{"formula": "RbPTeSe3", "sg": "C2/m, monoclinic", "xc": "r2SCAN+rVV10", "states at the Fermi level [per eV per atom]": 0.30}
{"formula": "MgAg6Al2", "sg": "C2/c, monoclinic", "xc": "r²SCAN", "states at the Fermi level [per eV per atom]": 0.24}
{"formula": "Ni3AsP", "sg": "P21/c", "xc": "r²SCAN", "states at the Fermi level [per eV per atom]": 0.38}
{"formula": "Y2V2Co15", "sg": "R-3m, rhombohedral", "xc": "r²SCAN", "states at the Fermi level [per eV per atom]": 0.69}
{"formula": "Hf2Pt3Cu", "sg": "P4mm", "xc": "r²SCAN", "states at the Fermi level [per eV per atom]": 0.28}
{"formula": "EuMoON2", "sg": "P1, triclinic", "xc": "r²SCAN", "states at the Fermi level [per eV per atom]": 0.68}
{"formula": "Pr2Rh3Ge", "sg": "R-3m, rhombohedral", "xc": "r²SCAN", "states at the Fermi level [per eV per atom]": 0.52}
{"formula": "SrMg2PtGe", "sg": "I4mm, tetragonal", "xc": "r²SCAN", "states at the Fermi level [per eV per atom]": 0.38}
{"formula": "Zr6Fe7Al16", "sg": "Fm-3m", "xc": "r²SCAN", "states at the Fermi level [per eV per atom]": 0.48}
{"formula": "Pd8PtAl2", "sg": "C2/m, monoclinic", "xc": "r²SCAN", "states at the Fermi level [per eV per atom]": 0.58}
{"formula": "FeNi5", "sg": "Amm2, orthorhombic", "xc": "r²SCAN", "states at the Fermi level [per eV per atom]": 1.05}
{"formula": "ScRuIrGa", "sg": "F-43m, cubic", "xc": "r²SCAN", "states at the Fermi level [per eV per atom]": 0.68}
{"formula": "Y2MgRh3Ge4", "sg": "P-4m2, tetragonal", "xc": "r²SCAN", "states at the Fermi level [per eV per atom]": 0.51}
{"formula": "LaRuZn", "sg": "P21/c, monoclinic", "xc": "r²SCAN", "states at the Fermi level [per eV per atom]": 0.50}
{"formula": "CaNi3", "sg": "R-3m", "xc": "r²SCAN", "states at the Fermi level [per eV per atom]": 0.69}
{"formula": "Mg3Pt2Ag", "sg": "Cmmm, orthorhombic", "xc": "r²SCAN", "states at the Fermi level [per eV per atom]": 0.27}
{"formula": "Ba2Pd2Au", "sg": "Immm", "xc": "r²SCAN", "states at the Fermi level [per eV per atom]": 0.43}
{"formula": "ordered Cu3Ga0.5Al0.5", "sg": "Pmm2, orthorhombic", "xc": "r²SCAN", "states at the Fermi level [per eV per atom]": 0.31}
{"formula": "La2YCu9", "sg": "R-3m, rhombohedral", "xc": "r²SCAN", "states at the Fermi level [per eV per atom]": 0.60}
{"formula": "BaZn3Sb3", "sg": "P63/m, hexagonal", "xc": "r2SCAN+rVV10", "states at the Fermi level [per eV per atom]": 0.38}
{"formula": "La6IrGa2", "sg": "Amm2", "xc": "r²SCAN", "states at the Fermi level [per eV per atom]": 0.75}
{"formula": "LuCu4Al8", "sg": "I4/mmm, tetragonal", "xc": "r²SCAN", "states at the Fermi level [per eV per atom]": 0.26}
{"formula": "SrMg4Pt2", "sg": "P42/mnm", "xc": "r²SCAN", "states at the Fermi level [per eV per atom]": 0.40}
{"formula": "Sr3Ge2Si2", "sg": "Immm, orthorhombic", "xc": "r²SCAN", "states at the Fermi level [per eV per atom]": 0.50}
{"formula": "PrPdSb2", "sg": "P4/nmm, tetragonal", "xc": "r2SCAN+rVV10", "states at the Fermi level [per eV per atom]": 0.62}
{"formula": "CaCoSn2", "sg": "Cmcm, orthorhombic", "xc": "r²SCAN", "states at the Fermi level [per eV per atom]": 0.40}
{"formula": "Cu6AuGe", "sg": "P-6m2", "xc": "r²SCAN", "states at the Fermi level [per eV per atom]": 0.30}
{"formula": "Ca4Rh7P6", "sg": "Im-3m, cubic", "xc": "r²SCAN", "states at the Fermi level [per eV per atom]": 0.42}
{"formula": "CeVOTe2", "sg": "C2/m, monoclinic", "xc": "r²SCAN", "states at the Fermi level [per eV per atom]": 0.64}
{"formula": "Sr2Ru2O7", "sg": "Fd-3m", "xc": "r²SCAN", "states at the Fermi level [per eV per atom]": 0.22}
{"formula": "WFeNi14", "sg": "P4/mmm, tetragonal", "xc": "r²SCAN", "states at the Fermi level [per eV per atom]": 1.09}
{"formula": "ZrTaNb4", "sg": "C2/m, monoclinic", "xc": "r²SCAN", "states at the Fermi level [per eV per atom]": 1.57}